Calculated properties

Compound  Space group  Theory  Conventional cell volume (12 atoms) [Å³]
NbCuAl  Imma, #74  MACE-MPA-0 (machine-learned potential)  176.6